DFT results

MgZn5O6 in Cm by r²SCAN => volume of the conventional unit cell (24 atoms) 283.0 Å³